Calculated properties

compound	symmetry	method	result
NaBa3NbS6	R-3c	r2SCAN+rVV10	conventional cell volume (hexagonal axes) 1725 Å³; number of formula units Z 6
ScNbTc4	F-43m	r²SCAN	unit cell volume 391.0 Å³; number of formula units Z 4
In4NPAs2	P-42m	LDA	unit cell volume (8 atoms) 187.0 Å³
AuAgCl6	R-3	PBEsol+D3(BJ)-ATM	unit-cell volume (hexagonal axes, 24 atoms) 531.5 Å³